First-principles data

Within r²SCAN+rVV10 with HSE06 band edges, Bi on Se's site in rhombohedral Bi2Se3 (R-3m) (site 6c at 0 0 0.21, in the growth that favours it most) is found to have a ΔE_f(q = -1) with the Fermi energy at the VBM of 1.09 eV.

Within r²SCAN, LaSc2Zr (P4/mmm, no. 123) is found to have an EFG tensor eigenvalue V_zz for La of -14.1 ×10²¹ V/m², an EFG asymmetry parameter η at the La site of 0.00, a magnitude of the La quadrupole coupling constant of 70.2 MHz, a highest ν_NQR(La) of 15.0 MHz, an EFG tensor eigenvalue V_zz for Sc of -0.44 ×10²¹ V/m² and an EFG asymmetry parameter η at the Sc site of 0.00.

silver gallium telluride (P3m1, no. 156) (keeping the InGaTe2 lattice) was studied in rVV10, where its minimum optical phonon frequency ω_min at the Γ point (imaginary modes negative) equals -37.46 cm-1.

Ba3SnP4 (Pnma, no. 62) was studied in r²SCAN+rVV10, where its stiffness matrix element C44 equals 22.3 GPa, its stiffness matrix element C55 equals 17.9 GPa and its stiffness matrix element C66 equals 27.8 GPa.